First-principles data

r²SCAN gives Cs2NaVO4 (P2_1/m, no. 11) a theoretical E_g (direct) of 4.463 eV. r²SCAN predicts that CrRh4Ir (Cmmm) has a C11 of 420 GPa, a C12 of 175 GPa, a C13 of 192 GPa, a C22 of 429 GPa, a C23 of 175 GPa and a C33 of 424 GPa. r²SCAN gives Ni12RhGe3 (P4/mmm, no. 123) an average atomic basin volume of nickel from Bader analysis of 10.6 Å³, an average atomic basin volume of rhodium from Bader analysis of 14.2 Å³ and an average atomic basin volume of germanium from Bader analysis of 12.5 Å³. r2SCAN+U shifted to the HSE06 gap predicts that FeCr2V3(PO4)6 (P1, no. 1) has a zero-frequency electronic refractive index of 1.84, an electronic contribution to the dielectric constant of 3.38, a refractive index at a wavelength of 589 nm of 1.91, a birefringence Δn at long wavelengths of 0.076, a refractive-index anisotropy at 589 nm of 0.075 and a photon energy at which the direct absorption coefficient reaches 1 μm⁻¹ of 2.42 eV. r²SCAN gives Zr2CN (P4/mmm) an electron-phonon interaction constant λ_el-ph of 0.49, a percentage of the electron-phonon coupling constant λ from the three lowest branches of 28 %, a critical temperature for superconductivity of 2.3 K, a T_c^aniso of 2.5 K, a superconducting transition temperature from the McMillan formula of 2.8 K and an Allen–Dynes T_c of 2.8 K. r²SCAN gives wurtzite magnesium telluride (2 GPa) a lowest optical-branch frequency at the BZ center (negative for an imaginary mode) of 37.37 cm-1, an orientation-averaged phonon thermal conductivity at 300 K of 10.42 W m-1 K-1, an in-plane (⊥ c) lattice thermal conductivity at 300 K of 9.773 W m-1 K-1, a c-axis lattice thermal conductivity at 300 K of 11.72 W m-1 K-1 and a directionally averaged lattice thermal conductivity at 300 K without isotope scattering of 10.83 W m-1 K-1. r²SCAN predicts that CoMoN2 (P6_3/mmc, no. 194) has an incompressibility of 279 GPa. r2SCAN+rVV10 gives Tl2PbPaCl8 (Pmmm, no. 47) a conduction-band density-of-states effective mass of 15 m_e, a N_c at 300 K of 1.4e+21 cm⁻³, an energy of the next same-spin conduction band above the lowest conduction band of 0.04 eV, a valence-band hole effective mass of 46 m_e, a DOS effective mass m*_DOS (holes) of 16 m_e and an effective valence band density of states (300 K) of 1.6e+21 cm⁻³. GGA-PBEsol predicts that CoB (I41/amd) (+1% biaxial strain in the (001) plane) has a total energy per atom referenced to zero strain of 2.419 meV per atom and an average in-plane stress (tensile positive) of 4.944 GPa. r2SCAN+rVV10 predicts that InGaAs2 (I-42d, no. 122) has a rigidity modulus of 36.8 GPa, a Young's modulus (Y) of 93.3 GPa, a Poisson's ratio of 0.27, a volumetric mass density of 5.52 g/cm³, a modulus of hydrostatic compression of 66.9 GPa and an elastic anisotropy (universal index) of 0.56. r²SCAN gives 6H-Ba3CaRu2O9 a volumetric mass density of 6.01 g/cm³. HSE predicts that electrons trapped by the film itself in a-Ta28.57O71.43 (at.%) (mean value for the sites sampled) (remark: this method failed its lab check; a learned potential made the glass) has an Anderson effective correlation energy U for the -1 charge state of 0.11 eV. HSE06+SOC gives Zr3Ni2Pd2Sb4 (Pm, no. 6) a Seebeck coefficient α without doping (third most conductive axis, T = 300 K) of -72 uV/K, a Seebeck coefficient α without doping (third most conductive axis, T = 600 K) of -104 uV/K and a Seebeck coefficient α without doping (third most conductive axis, T = 900 K) of -112 uV/K. r2SCAN+U predicts that Bi2MnF8 (C2/m, no. 12) has a rigidity modulus of 29.0 GPa, a Young's modulus (Y) of 79.5 GPa, a Poisson's ratio of 0.37, a volumetric mass density of 7.70 g/cm³, a modulus of hydrostatic compression of 94.0 GPa and an elastic anisotropy (universal index) of 2.2. r²SCAN gives La4UN5 (I4, no. 79) a modulus of the U atomic spin moment with SO coupling of 0.73 Bohr magnetons. SevenNet-l3i5 (machine-learned potential) gives SrPbC4N4S4 (C2, no. 5) a lowest optical-branch frequency at the BZ center (negative for an imaginary mode) of 27.57 cm-1. r²SCAN predicts that La4NSeS2 (P2/m, no. 10) has a T_vis of a 10 nm film of 83 %, a spectral extent of optical hyperbolicity of 0.00 eV and an average interband dielectric loss factor ε″ over the 800–2500 nm band of 24. PET-MAD-S 1.6 (machine-learned potential) predicts that NbVO5 (Pmn2_1, no. 31) (under biaxial strain of +0.8% in the (001) plane) has a total energy per atom referenced to zero strain of 0.751 meV per atom and an average in-plane stress (tensile positive) of 1.105 GPa. r2SCAN+rVV10 gives Sr6PdN (C2/m, no. 12) (remark: metallic, and in good metals electrons carry most of the heat) a ratio of bulk to shear moduli (K/G) of 1.75, a longitudinal wave speed c_L of 3.21 km/s, a shear sound velocity of 1.83 km/s, a Debye-averaged speed of sound of 2.03 km/s, a Debye temperature (Θ_D) of 180 K and a minimum lattice thermal conductivity κ_min of 0.34 W m-1 K-1. r2SCAN+rVV10 gives C18H18Cu3N18Na2O6 (P-1, no. 2) a formation enthalpy of -0.1 eV atom⁻¹. HSE gives AgCu2AsS4 (Pmn21) a theoretical E_g (direct) of 1.355 eV. r2SCAN with HSE06 band edges gives F_S in NdPS (Pnma, no. 62) (4c site (0.01, 0.25, 0.32), most favorable growth conditions for this defect) a defect formation energy at mid-gap of 0.53 eV. r²SCAN predicts that Rh6SiB3 (P2_1/m, no. 11) has a V_zz(Si) of -2.78 ×10²¹ V/m² and a silicon electric field gradient (EFG) asymmetry parameter of 0.90. r²SCAN gives TiWIr6 (P-6m2, no. 187) a 450 nm reflectance of 63 %, a 550 nm reflectance of 59 %, a 633 nm reflectance of 57 % and a 650 nm reflectance of 57 %.